formula & space group & case & theory & result \\
\hline
monoclinic NaAgCuF$_4$ & Pc, #7 & [010], [001] shear strain component = +6.75% & DFT-LDA & avg. NN distance r$_{NN}$ 1.992 angstrom; minimum distance from F to its nearest neighbors 1.877 angstrom; d$_{max}$ from F to its first coordination shell 1.912 angstrom \\
tetragonal TiAg & P4/nmm, #129 & in the unit cell of TiCd & DFT (PBEsol) & avg. NN distance r$_{NN}$ 2.842 angstrom; mean distance between the silver site and the 12 closest atoms 3.001 angstrom \\